Computed values

Calculations on tetragonal Co2GeSiV2 (P-4m2) with PET-OMat-S (machine-learned potential) yield an energy of mixing from VCoGe and VCoSi in the F-43m structure of 0.667 meV/atom.